First-principles data

TiAu4Zn5 intermetallic (space group P4/mmm)
functional: r2SCAN meta-GGA
average QTAIM charge of Ti: 1.08 e
average QTAIM charge of Au: -0.62 e
average QTAIM charge of Zn: 0.28 e